DFT results

rhombohedral Li₅BrCl₄ (space group R3̄m)
functional: GGA-PBE
cell volume (hexagonal axes): 535.2 Å³
number of formula units Z: 3

trigonal CuGaSe₂ (space group P3m1)
functional: PBE+U
cell volume (Z = 1): 92.41 Å³

fluorite-type PtIn₂
functional: r²SCAN
cell volume (Z = 4): 262.7 Å³

orthorhombic Ga₄PAs₃ (space group Amm2)
functional: GGA-PBEsol
cell volume: 351.9 Å³
number of formula units Z: 2
volume per atom: 21.99 Å³

monoclinic KMg₂Al₃Si₂O₁₀F₂ (space group C2)
functional: r²SCAN
cell volume: 483.6 Å³
number of formula units Z: 2

rhombohedral Ag₃BiS₃ (space group R3c)
functional: r²SCAN
cell volume (hexagonal axes): 959.3 Å³
number of formula units Z: 6
volume per atom: 22.84 Å³

tetragonal SrGeN (space group P4/nmm)
functional: MACE-MPA-0 (machine-learned potential)
cell volume (6 atoms): 115.0 Å³

orthorhombic RhPtBe₄ (space group F222)
functional: revTPSS
cell volume (Z = 4): 241.4 Å³
volume per atom: 10.06 Å³

trigonal WMo₂ (space group P3̄m1)
functional: GGA-PBE
cell volume (Z = 1): 47.65 Å³

orthorhombic Ta₂Pd₃Te₅ (space group Pnma)
functional: rev-vdW-DF2
cell volume: 978.8 Å³
number of atoms in the cell: 40

Hf3PdN (space group Cmcm)
functional: r²SCAN
cell volume (20 atoms): 328.8 Å³

orthorhombic Pb₃MgS₄ (space group Pmm2)
functional: r²SCAN
cell volume (Z = 1): 202.9 Å³
volume per atom: 25.36 Å³